Computed values

ordered InP0.25As0.25Sb0.5 in R3m, at 1.5 GPa; r2SCAN+rVV10+SOC; volume per atom 29.8 Å3/atom
TiAu5As in P4/mmm; PET-OMat-S (machine-learned potential); volume per atom 19.1 Å3/atom
Hf2PbC in P6_3/mmc; N12; volume per atom 17.4 Å3/atom
tetragonal double perovskite Sr2GaSbO6; r²SCAN; volume per atom 12.2 Å3/atom
V4GaSn in P4/mmm; r²SCAN; volume per atom 15.2 Å3/atom
RbCs2TeF in P4/mmm; HSE06; volume per atom 38.6 Å3/atom
ordered In0.25Ga0.75P0.5As0.5 in P3m1, at 2 GPa; LDA; volume per atom 21.5 Å3/atom
Mg2Pd3Sb in P-3m1; r²SCAN; volume per atom 16.6 Å3/atom
RbV5S8 in Cm; r²SCAN; volume per atom 18.6 Å3/atom
Pb4Sn2TaAsO13 in Pc; r²SCAN; volume per atom 13.7 Å3/atom
Re3Ru in Imm2, -1.2% uniaxial strain along [001]; PET-OMat-S (machine-learned potential); volume per atom 14.6 Å3/atom
MgRhGa in P-6m2; r²SCAN; volume per atom 15.8 Å3/atom